Calculated properties

Formula  Space group  System  Method  Result
LaRuH5  No. 71  -  AMSET without the carriers' screening of phonons (r2SCAN's bands fitted to HSE06's, with spin-orbit coupling)  mobility of holes at 300 K by AMSET 22 cm²/(V s); peak power factor with holes at 300 K by AMSET 3.5 μW/(cm K²); Seebeck coefficient with 10¹⁹ holes per cm³ at 300 K by AMSET 255 μV/K; conductivity with 10¹⁹ holes per cm³ at 300 K by AMSET 29 S/cm; peak figure of merit with holes at 300 K for an assumed lattice 0.09; mobility of holes at 300 K by AMSET along the second-best axis 21 cm²/(V s)
GaAlS2  No. 156  temperature: 300, bands: hse06, carriers: holes, doping: 19  AMSET (r2SCAN's bands fitted to HSE06's, with spin-orbit coupling)  mobility of holes at 300 K by AMSET 63 cm²/(V s); mobility of holes at 300 K by AMSET along the second-best axis 12 cm²/(V s); share of polar phonons in the pure crystal's scattering of holes at 300 K 64 %; rate at which polar phonons scatter holes in the pure crystal at 300 K 31.2 per ps; mobility with 10¹⁹ holes per cm³ at 300 K by AMSET 32 cm²/(V s); conductivity with 10¹⁹ holes per cm³ at 300 K by AMSET 52 S/cm